DFT results

crystal  space group  system  functional  remark  result
HgCd₂S₃  Cmc2₁, orthorhombic  (110)-oriented surface, HgCdS₂-terminated, with Cd₂S₂ beneath, from the bulk band edges  r²SCAN+rVV10  -  surface electron affinity (EA) 5.04 eV
FePtCu  P2₁/m, monoclinic  -  r2SCAN  -  net magnetic moment μ 1.14 μ_B/atom
Pb₂SiGe₂C  P3m1, trigonal  -  PET-MAD-S 1.6 (machine-learned potential)  -  B_0 64 GPa
NdCoSi  P4/nmm, tetragonal  NM calculation  r2SCAN  -  formation enthalpy -0.64 eV/atom
Cs2Zn3Se4  Ibam  temperature: 900, bands: hse06, carriers: electrons, doping: 19  strained cells' stresses (r²SCAN)  -  input longitudinal modulus for the AMSET calculation 49 GPa
MnRuAs  Pnma, orthorhombic  -  r2SCAN  -  formation enthalpy -0.36 eV/atom
Ti₅WRu₄  P4/mmm, tetragonal  -  PBEsol  -  cell volume per atom 14.4 A^3/atom
Hf₃VP₄  P3m1, trigonal  constrained to the Hf₃TiP₄ lattice  r²SCAN+rVV10  -  net magnetic moment μ 0.20 μ_B/atom
P4ON6  Pnnm  interstitial N, in equilibrium with the phases into which the crystal would decompose  r²SCAN with HSE06 band edges  -  defect formation energy ΔH_D,q (q = +1, E_F = E_V) 2.61 eV; defect formation energy ΔH_D,q (q = 0, E_F = E_V) 4.17 eV; defect formation energy ΔH_D,q (q = -1, E_F = E_V) 7.32 eV
Mg₆GeO₈  Fm3̄m, cubic  Vac_Mg, growth conditions most conducive to defect formation  r²SCAN with HSE06 band edges  -  formation energy for E_F in the middle of the band gap 1.72 eV
Nb3TeI7  P3m1  -  r²SCAN+rVV10  -  electron effective mass 1.20 m₀
Mn₂FeTaO₆  R3, rhombohedral  -  r²SCAN+U  -  ab-plane effective electron mass 13 m₀
Ni₂RhTe₆  P3̄1m, trigonal  -  r²SCAN+rVV10  -  electric field gradient V_zz at Ni 1.27 ×10²¹ V/m²; asymmetry parameter η of the Ni EFG tensor 0.00; size of the Ni NMR quadrupolar coupling C_Q 4.96 MHz; highest-frequency Ni NQR line 2.48 MHz; electric field gradient V_zz at Rh 2.56 ×10²¹ V/m²; asymmetry parameter η of the Rh EFG tensor 0.00
CoPtGa₂O₆  P1̄, triclinic  -  r²SCAN+U  -  formation enthalpy -1.53 eV/atom
YAgTeS  R3̄m, rhombohedral  (0001)-oriented surface, S-terminated, with Y beneath  r²SCAN+rVV10  -  mean in-plane tensile surface stress 3.2 N/m
SrMg₃Sn₂  C2/m, monoclinic  -  r2SCAN  -  Sn 5s PDOS per atom integrated over occupied states 1.7; centroid of the occupied Sn 5s PDOS (E_F = 0) -7.33 eV; Sn 5p PDOS per atom integrated over occupied states 4.3; centroid of the occupied Sn 5p PDOS (E_F = 0) -2.02 eV
Ba₂CaPt₂  Immm, orthorhombic  -  r2SCAN  -  small-sphere absorption in water over the 400–700 nm range 20 μm²/μm³; small-sphere absorption in water over the 700–1350 nm range 9.2 μm²/μm³
Zr2AuP  R-3m  -  r2SCAN  -  theoretical band gap with SOC 0.00 eV
Gd₂GeB₂O₈  Pbcn, orthorhombic  -  r2SCAN  -  formation enthalpy -2.97 eV/atom
VBO₄  I4̄, tetragonal  temperature: 300  Boltzmann equation in the hybrid HSE06  -  phonon ⟨Γ/ω⟩ at 300 K (HSE06, BTE) 14.82 %
Tl3(CO3)F  P63/m  -  HSE06  -  optical permittivity ε_opt 4.01; refractive index n 2.00; Δn 0.178; electronic zero-frequency reflectivity R(0) 0.111; α_e 17.6 Å³ per formula unit
hexagonal La2O3  P-3m1  Ge on La's site next to N on O's site  r2SCAN  the host may rearrange around Ge_La–N_O(-2); some electrons of Ge_La–N_O(-4) may be the host's own  E(−2/−4) - E_VBM 3.88 eV
ZnAlCrO₄  Imma, orthorhombic  -  r²SCAN+U  -  largest atom-resolved magnetic moment 2.43 Bohr magnetons; μ_0M_s 0.00 T; magnetic energy difference ΔE = E_other − E_FM (lowest-energy other order) -14 meV per magnetic atom
KNbS3  P21/m  -  r²SCAN+rVV10  -  energy separation ΔE to the next valence band 0.25 eV